When TlLaS2 [R-3m] is calculated with r²SCAN+rVV10, the unit cell volume (hexagonal axes, Z = 3) is 346.3 Å³.
When BaTiNb2O8 [P-3m1] is calculated with PET-OMat-S+D3(BJ) (machine-learned potential), the unit-cell volume is 207.3 Å³ and the number of formula units Z is 1.
We ran PBE on chalcopyrite LiInTe2 and found that its volume of the unit cell (Z = 4) is 543.0 Å³ and its volume per atom is 33.94 Å³.
When MgZrRhIn [F-43m] is calculated with LDA, the cell volume (Z = 4) is 275.7 Å³ and the volume per atom is 17.23 Å³.
We ran MACE-MPA-0 (machine-learned potential) on VMoTe2 [P-3m1] and found that its unit cell volume is 86.41 Å³ and its number of formula units Z is 1.
When SrScAgTe2Se [Cmc2_1] is calculated with r2SCAN, the volume of the conventional unit cell is 672.3 Å³ and the number of formula units Z is 4.
We ran rVV10 on VZr2Se6 [P-31m] and found that its unit cell volume (Z = 1) is 218.4 Å³.
We ran PBEsol on MgYInSiO6 [R3] and found that its unit cell volume (hexagonal axes) is 307.2 Å³ and its number of atoms in the cell is 30.
We ran PET-OMAD-S (machine-learned potential) on Pd6AlSb [Cmmm] and found that its unit-cell volume is 720.4 Å³ and its number of atoms in the cell is 48.
We ran r²SCAN+U on AgZnFeF6 [P-31c] and found that its cell volume (18 atoms) is 247.5 Å³.
We ran r2SCAN on Ho2MgGeO6 [P2_1/c] and found that its unit cell volume is 216.0 Å³, its number of atoms in the cell is 20 and its volume per atom is 10.80 Å³.
We ran r2SCAN on Ga3NPSb [Imm2] and found that its unit cell volume is 231.5 Å³ and its number of formula units Z is 2.
We ran HSE06 on CoAu2Sn2 [P3m1] and found that its volume of the conventional unit cell (5 atoms) is 96.54 Å³.
We ran r²SCAN+rVV10 on MoAs2 [I4/mmm] and found that its cell volume V (Z = 2) is 95.87 Å³.
We ran r2SCAN on NiThN2 [Cmcm] and found that its volume of the conventional unit cell is 218.1 Å³, its number of formula units Z is 4 and its volume per atom is 13.63 Å³.
We ran EAM (force field) on Al [Fm-3m] and found that its unit-cell volume (4 atoms) is 65.55 Å³ and its volume per atom is 16.39 Å³.
We ran MACE-MPA-0 (machine-learned potential) on AlGa [P-6m2] and found that its conventional cell volume is 35.14 Å³ and its number of formula units Z is 1.
When Zr8AlIn3 [Imm2] is calculated with MACE-MPA-0 (machine-learned potential), the volume of the conventional unit cell is 525.1 Å³, the number of atoms in the cell is 24 and the volume per atom is 21.88 Å³.
When LiAgIn2Se2S2 [C2] is calculated with HSE12s, the unit-cell volume is 406.5 Å³ and the number of atoms in the cell is 16.
When hexagonal Sb2Te is calculated with PET-OMat-S (machine-learned potential), the volume of the unit cell is 302.2 Å³, the number of atoms in the cell is 9 and the volume per atom is 33.58 Å³.
We ran HSE06 on Mg2La2Sb2N [I4/mmm] and found that its cell volume V (14 atoms) is 334.9 Å³ and its volume per atom is 23.92 Å³.
We ran rVV10 on C2N2Te3 [Pnma] and found that its volume of the unit cell (28 atoms) is 713.6 Å³.
We ran MACE-MPA-0 (machine-learned potential) on Al2FeCu2 [I4/mmm] and found that its unit cell volume (10 atoms) is 122.5 Å³.
We ran r2SCAN on RbAgF4 [C2/m] and found that its cell volume V (12 atoms) is 228.4 Å³.
We ran AM05 on Pt2Si [I4/mmm] and found that its cell volume V (Z = 2) is 91.26 Å³.
We ran r2SCAN on Ni2SnS4 [Fd-3m] and found that its cell volume V is 1017 Å³ and its number of formula units Z is 8.
We ran HSE06 on CuAl3As2Se2 [P-4m2] and found that its unit cell volume (8 atoms) is 179.5 Å³.
When TaNb2C3 [Immm] is calculated with MACE-MPA-0 (machine-learned potential), the unit cell volume is 136.2 Å³ and the number of atoms in the cell is 12.
When HfWO4 [Pc] is calculated with PBE, the cell volume (12 atoms) is 134.5 Å³.
We ran MACE-MPA-0 (machine-learned potential) on Pt10NiPd [Cm] and found that its conventional cell volume (24 atoms) is 370.7 Å³.
When PbNb2O6 [Amm2] is calculated with r2SCAN, the unit cell volume (Z = 2) is 254.2 Å³.
We ran r²SCAN+rVV10 on MgV2O5 [Cmcm] and found that its cell volume V is 399.4 Å³ and its number of formula units Z is 4.